Simulation summary

## zinc-blende AlAs (F-43m)
PBE+D3(BJ) results
volume of the unit cell: 182.2 Å³
number of formula units Z: 4

## Cd2SSe (I212121)
PET-OMat-S (machine-learned potential) results
volume of the unit cell (32 atoms): 894.7 Å³

## Ru4SbAs3S4 (P1)
hybrid DFT (HSE06) results
volume of the unit cell: 197.8 Å³
number of formula units Z: 1

## HfZrTi$_{2}$O$_{8}$ (Pm)
MACE-MPA-0 (machine-learned potential) results
volume of the unit cell (12 atoms): 134.4 Å³

## TiKRbSe₃ (#63)
r²SCAN+rVV10 results
volume of the unit cell: 828.0 Å³
number of atoms in the cell: 24

## Sb$_{2}$As$_{2}$Se$_{3}$Te$_{3}$ (Pm)
DFT-LDA results
volume of the unit cell (20 atoms): 552.6 Å³

## ZrPt$_{2}$In$_{7}$ (I4/mmm)
DFT (r2SCAN) results
volume of the unit cell (Z = 2): 440.6 Å³
volume per atom: 22.03 Å³

## TlBa2ReO6 (I4/m)
DFT (r2SCAN) results
volume of the unit cell (100 atoms): 1651 Å³

## Mg4PtCu (I422)
r²SCAN+D3(BJ)-ATM results
volume of the unit cell (Z = 2): 214.5 Å³

## Hg2Mg2Se3Te (P-4m2)
DFT (PBEsol) results
volume of the unit cell: 230.1 Å³
number of formula units Z: 1

## Zr$_{2}$TiN$_{4}$ (C2/m)
DFT (r2SCAN) results
volume of the unit cell (28 atoms): 318.4 Å³

## Sr7Mn4O15 (I4/mmm)
r²SCAN+U results
volume of the unit cell: 649.5 Å³
number of atoms in the cell: 52
volume per atom: 12.49 Å³

## Ba$_{3}$CaSbTe$_{2}$Cl (Immm)
DFT (r2SCAN) results
volume of the unit cell: 637.5 Å³
number of formula units Z: 2

## Ag$_{4}$InBi (F-43m)
DFT (r2SCAN) results
volume of the unit cell (Z = 4): 500.9 Å³

## tungsten(IV) sulfide (P6$_{3}$/mmc)
PBE+D3(BJ) results
volume of the unit cell (6 atoms): 104.5 Å³

## BaAg$_{2}$VSe$_{2}$S$_{2}$ (C2)
DFT (PBEsol) results
volume of the unit cell (Z = 2): 382.0 Å³
volume per atom: 23.88 Å³

## InGa$_{2}$P$_{3}$ (Cmc2$_{1}$)
DFT (PBE) results
volume of the unit cell: 541.0 Å³
number of formula units Z: 4

## Hg7Cd8IrSe8S8 (P1)
r²SCAN+rVV10 results
volume of the unit cell (32 atoms): 851.2 Å³

## Ti$_{3}$Fe (Immm)
DFT (r2SCAN) results
volume of the unit cell (8 atoms): 118.6 Å³

## MgSc2O4 (Fd-3m)
MACE-MPA-0 (machine-learned potential) results
volume of the unit cell (Z = 8): 684.9 Å³

## Mn$_{3}$RuGaSb$_{5}$ (R3m)
r²SCAN+rVV10 results
volume of the unit cell (hexagonal axes, Z = 3): 676.5 Å³

## In$_{2}$TeSe$_{2}$ (R3m)
r²SCAN+rVV10 results
volume of the unit cell (hexagonal axes): 443.6 Å³
number of formula units Z: 3

## Fr$_{2}$AgBiBr$_{5}$Cl (I4mm)
r²SCAN+D3(BJ)-ATM results
volume of the unit cell: 708.7 Å³
number of atoms in the cell: 20

## Zn$_{2}$SeS (Pmn2$_{1}$)
PET-OMat-S (machine-learned potential) results
volume of the unit cell: 175.0 Å³
number of formula units Z: 2
volume per atom: 21.87 Å³